DFT results

| Crystal | Symmetry | Functional | Result |
|---|---|---|---|
| Ba2 F11 Sn2 Y1 | #145 | DFT-r2SCAN | cell volume (Z = 3) 819.4 Å³ |
| Hf3 O8 Ti1 | #121 | MACE-MPA-0 (machine-learned potential) | cell volume (24 atoms) 265.3 Å³ |